Calculations on Ti<sub>2</sub>CoGa (#123) with LDA yield a mean density of states in a window of roughly ±0.4 eV centred on E<sub>F</sub> of 1.044 states/eV per atom.
With HSE12s, we obtain for Ge substituting for Si in Ba2PtSi (Amm2) (1 in 8) a mean density of states in a window of roughly ±0.4 eV centred on E<sub>F</sub> of 0.477 states/eV per atom.
With HSEsol, we obtain for a phosphorus-for-boron substitution (site 2 of 2) in Co<sub>5</sub>NiB<sub>2</sub> (#31) (1/8 substitution) (remark: doubtful: the run may have ended in a false, metastable or unconverged electronic or spin state) a mean density of states in a window of roughly ±0.4 eV centred on E<sub>F</sub> of 0.211 states/eV per atom, a spin polarisation of the electronic states near the Fermi level of 0.82 %, a total spin moment per cell of 34 μB and a largest on-site spin moment of 1.936 μB.
With GGA-PBEsol, we obtain for La<sub>6</sub>PAs<sub>5</sub> (#12) a mean density of states in a window of roughly ±0.4 eV centred on E<sub>F</sub> of 0.180 states/eV per atom.
With mBEEF, we obtain for Ta<sub>2</sub>TiCo<sub>9</sub> (#164) a mean density of states in a window of roughly ±0.4 eV centred on E<sub>F</sub> of 0.721 states/eV per atom.
With r2SCAN+rVV10, we obtain for Hf<sub>3</sub>C<sub>2</sub>Sb (#194) a mean density of states in a window of roughly ±0.4 eV centred on E<sub>F</sub> of 0.322 states/eV per atom.
With optB86b-vdW, we obtain for Mn<sub>6</sub>ZnGaSn<sub>4</sub> (#191) a mean density of states in a window of roughly ±0.4 eV centred on E<sub>F</sub> of 0.957 states/eV per atom, a spin polarisation of the electronic states near the Fermi level of -6.54 % and a largest on-site spin moment of 2.337 μB.
With LAK, we obtain for WCo2Cu (I4/mmm) (at 5 GPa) (remark: doubtful: the cells may be in different spin or electronic states, so their differences needn't come from the stated change) a mean density of states in a window of roughly ±0.4 eV centred on E<sub>F</sub> of 0.516 states/eV per atom.
With GGA-PBEsol, we obtain for a neutral carbon-on-molybdenum antisite in Ta<sub>2</sub>MoSi<sub>2</sub>C<sub>5</sub> (#156) (calculated in a cell of 40 atoms) a mean density of states in a window of roughly ±0.4 eV centred on E<sub>F</sub> of 0.374 states/eV per atom.
Calculations on an iron-for-platinum substitution in ZrPtSi (#186) (1/12 substitution) with r²SCAN yield a mean density of states in a window of roughly ±0.4 eV centred on E<sub>F</sub> of 0.270 states/eV per atom.
With r²SCAN, we obtain for ZrTa<sub>3</sub>Sn<sub>2</sub> (#42) a mean density of states in a window of roughly ±0.4 eV centred on E<sub>F</sub> of 0.629 states/eV per atom.
Calculations on a neutral interstitial hydrogen atom in NbMoS<sub>2</sub>Se<sub>2</sub> (#25) (calculated in a cell of 24 atoms) with GFN1-xTB (tight binding) yield a mean density of states in a window of roughly ±0.4 eV centred on E<sub>F</sub> of 0.686 states/eV per atom.